Computed values

DFT-r2SCAN gives CaLaYAg (P4mm, No. 99) a maximum ρλ over the transport axes of 60.5 ×10⁻¹⁶ Ω m² and a degree of transport spin polarisation of 6 %.
DFT-r2SCAN predicts that Ta2WSi6 (C222, No. 21) has a maximum ρλ over the transport axes of 36.5 ×10⁻¹⁶ Ω m².
DFT-r2SCAN predicts that LaMn2Ir3 (P6/mmm, No. 191) has a maximum ρλ over the transport axes of 18.1 ×10⁻¹⁶ Ω m² and a degree of transport spin polarisation of 6 %.
DFT-r2SCAN predicts that Pt9ZnIn2 (P4/mmm, No. 123) has a maximum ρλ over the transport axes of 13.9 ×10⁻¹⁶ Ω m².
DFT-r2SCAN predicts that NpRh2Si2 (I4/mmm, No. 139) has a maximum ρλ over the transport axes of 19.4 ×10⁻¹⁶ Ω m².
DFT-r2SCAN gives V2Mo8Al (C2/m) a maximum ρλ over the transport axes of 17.0 ×10⁻¹⁶ Ω m².
DFT-r2SCAN gives CoNi4Rh4 (I4/mmm) a maximum ρλ over the transport axes of 8.16 ×10⁻¹⁶ Ω m² and a degree of transport spin polarisation of 39 %.
r2SCAN+rVV10 predicts that La8As3NTe4 (R-3m, No. 166) has a maximum ρλ over the transport axes of 52.9 ×10⁻¹⁶ Ω m².
DFT-r2SCAN predicts that LaRhPtAs2 (P4/nmm, No. 129) has a maximum ρλ over the transport axes of 49.9 ×10⁻¹⁶ Ω m².
DFT-r2SCAN gives Ni5As (C2/m, No. 12) a maximum ρλ over the transport axes of 20.8 ×10⁻¹⁶ Ω m².
DFT-r2SCAN predicts that PtZnAl (Cmcm, No. 63) has a maximum ρλ over the transport axes of 12.4 ×10⁻¹⁶ Ω m².
DFT-r2SCAN gives Li2MgRhO4 (P2/m) a maximum ρλ over the transport axes of 137 ×10⁻¹⁶ Ω m² and a degree of transport spin polarisation of -100 %.
DFT-r2SCAN predicts that ScMg2Rh5P2 (P4/mbm) has a maximum ρλ over the transport axes of 50.3 ×10⁻¹⁶ Ω m².
r2SCAN+rVV10 predicts that Rb3Na2US6 (C2/m, No. 12) has a maximum ρλ over the transport axes of 92.3 ×10⁻¹⁶ Ω m² and a degree of transport spin polarisation of -100 %.
DFT-r2SCAN predicts that LaRhH2 (P4/mmm, No. 123) has a maximum ρλ over the transport axes of 17.1 ×10⁻¹⁶ Ω m².
DFT-r2SCAN predicts that Ru3IrGa4 (Pmmm) has a maximum ρλ over the transport axes of 10.9 ×10⁻¹⁶ Ω m² and a degree of transport spin polarisation of -1 %.
DFT-r2SCAN predicts that BaCuAs2 (Fmm2) has a maximum ρλ over the transport axes of 92.2 ×10⁻¹⁶ Ω m².
DFT-r2SCAN predicts that BaMg2In2 (P4/nmm, No. 129) has a maximum ρλ over the transport axes of 22.6 ×10⁻¹⁶ Ω m².
DFT-r2SCAN gives Co3Ge2Si (P1, No. 1) a maximum ρλ over the transport axes of 102 ×10⁻¹⁶ Ω m².
DFT-r2SCAN gives Ca8In2Si (Immm, No. 71) a maximum ρλ over the transport axes of 104 ×10⁻¹⁶ Ω m² and a degree of transport spin polarisation of 21 %.
DFT-r2SCAN predicts that Zr6Ru5Pt (Immm, No. 71) has a maximum ρλ over the transport axes of 15.5 ×10⁻¹⁶ Ω m².
DFT-r2SCAN gives TaCoNiRh (Pmmm) a maximum ρλ over the transport axes of 26.8 ×10⁻¹⁶ Ω m² and a degree of transport spin polarisation of -37 %.
DFT-r2SCAN predicts that Hf2RhIn (P4/mmm) has a maximum ρλ over the transport axes of 15.8 ×10⁻¹⁶ Ω m².
DFT-r2SCAN predicts that NiIr4 (R-3m, No. 166) has a maximum ρλ over the transport axes of 5.92 ×10⁻¹⁶ Ω m² and a degree of transport spin polarisation of 1 %.